crystal	space group	theory	result
O6 P1 Sc1	P21/c	hybrid DFT (HSE06)	largest magnitude of the magnetisation integrated over one O-centred atomic sphere 0.56 μB
Ag1 Ni1 S2	R-3m	hybrid DFT (HSE06)	largest magnitude of the magnetisation integrated over one Ni-centred atomic sphere 1.12 μB
Br6 Ca1 Ce1 Na1	P-31c	hybrid DFT (HSE06)	largest magnitude of the magnetisation integrated over one Ce-centred atomic sphere 0.99 μB
B2 Mg1 Mn2 O6	R3	hybrid DFT (HSE06)	largest magnitude of the magnetisation integrated over one Mn-centred atomic sphere 4.29 μB
Na2AgRhF8	Cmmm	hybrid DFT (HSE06)	largest magnitude of the magnetisation integrated over one Rh-centred atomic sphere 0.62 μB; largest magnitude of the magnetisation integrated over one Ag-centred atomic sphere 0.57 μB; largest magnitude of the magnetisation integrated over one F-centred atomic sphere 0.11 μB
Na4 Ni7 O24 P6	Cm	hybrid DFT (HSE06)	largest magnitude of the magnetisation integrated over one Ni-centred atomic sphere 1.74 μB
CsCoF6	C2/m	hybrid DFT (HSE06)	largest magnitude of the magnetisation integrated over one Co-centred atomic sphere 1.68 μB
CoPdBr4	C2/c	hybrid DFT (HSE06)	largest magnitude of the magnetisation integrated over one Co-centred atomic sphere 2.66 μB
Cl5 Cs2 Mn1	I4mm	hybrid DFT (HSE06)	largest magnitude of the magnetisation integrated over one Mn-centred atomic sphere 3.69 μB
Cl6 U1 Y1	R-3	hybrid DFT (HSE06)	largest magnitude of the magnetisation integrated over one U-centred atomic sphere 2.73 μB
Ir1 O12 Rb2 U3	R-3m	hybrid DFT (HSE06)	largest magnitude of the magnetisation integrated over one Ir-centred atomic sphere 0.49 μB
Mo10 O30 Rb3	C2/m	hybrid DFT (HSE06)	largest magnitude of the magnetisation integrated over one Mo-centred atomic sphere 0.17 μB